1. HfNb2Si2C5 [P3m1, No. 156]: DFT-HSE06 N(E) within ~0.2 eV of EF 0.267 states/eV per atom
2. Ag2PtF8 [C2/m, No. 12]: DFT-r2SCAN bulk modulus B0 45 GPa
3. La2Ag2SnSi [P3m1]: DFT-r2SCAN mean Bader atomic volume of lanthanum 23.3 Å^3, mean Bader atomic volume of silver 23.9 Å^3, mean Bader atomic volume of tin 30.5 Å^3, mean Bader atomic volume of silicon 26.9 Å^3
4. SbI3Br2Cl6 [P-1, No. 2], pressurized to 1.5 GPa: DD-RSH-CAM calculated band-gap energy 2.67 eV
5. Pt2Au13 [P-1, No. 2]: DFT-r2SCAN electron occupation of the 5d subshell per platinum atom 9.2, centre of gravity of the occupied Pt 5d states with respect to the Fermi energy -2.48 eV, electron occupation of the 5d subshell per gold atom 9.8, centre of gravity of the occupied Au 5d states with respect to the Fermi energy -4.27 eV
6. LiHg2Br5 [P1]: DFT-HSE06 calculated smallest direct gap 3.10 eV, calculated band gap in the presence of spin-orbit coupling 2.99 eV, calculated lowest direct energy gap with spin–orbit effects 3.01 eV
7. Sr3Pd2Sn2 [Pbcm, No. 57]: DFT-r2SCAN ΔEf -0.81 eV per atom
8. MnCr2Te6 [C2/m, No. 12]: r²SCAN+rVV10 G 15.6 GPa, elastic modulus 41.0 GPa, lateral contraction ratio ν 0.31, density 6.51 g/cm³, inverse volume compressibility 34.6 GPa, universal anisotropy factor AU 1.7